DFT results

According to LDA, Co4P6N12S in I-43m (remark: not the ground state) has a magnetic moment per formula unit of 12.00 μB.

According to LAK, tetrataenite (NiFe) has a total magnetic moment per formula unit of 3.65 μB.

According to r²SCAN+U+rVV10, KMnO2 in Pmmn has a magnetic moment of 0.00 μB per formula unit.

At the GGA-PBEsol level, L21 Rh2MnSi shows a total magnetic moment per formula unit of 4.62 μB.

At the r²SCANh level, DyCuS2 in Pnma (remark: 4f moments left out) shows a net magnetic moment of 0.00 μB per formula unit.

At the r²SCAN level, RbCu4Sn2 in R-3m shows a net moment per formula unit of 0.00 μB.

At the r²SCAN+rVV10 level, BaN2 in C2/c shows a magnetic moment of 0.00 μB/formula unit.

According to r²SCAN+rVV10, TeO3 in Pnma has a net moment m per formula unit of 0.00 μ_B.

At the N12 level, Nb2Fe3Co in P63/mmc shows a net moment of 2.30 μB/formula unit.

At the GGA-PBE level, WCoGe in P-62m (remark: another spin order may be lower) shows a net moment of 1.02 μB/formula unit.

According to r²SCAN, HfFe5Sn2Ge2 in Cm (remark: another spin order may be lower) has a total spin moment of 11.41 μB/formula unit.

According to r²SCAN, Ho3Cu6Sn5 in Immm (remark: 4f moments left out) has a total magnetic moment of 0.00 μB per formula unit.

According to GGA-PBE, CaIn2AsP in P-3m1 has a total spin moment of 0.00 μB per formula unit.

At the r²SCAN+rVV10 level, NaTi5O4 in R3m (remark: the magnetic order is undecided) shows a net magnetic moment of 0.56 μB/formula unit.

According to r²SCAN+rVV10, Hg2InSe3I in P21 has a magnetic moment of 0.00 μB per formula unit.

At the r²SCAN level, Rh2CdGe in I4/mmm shows a total spin moment of 0.00 μB per formula unit.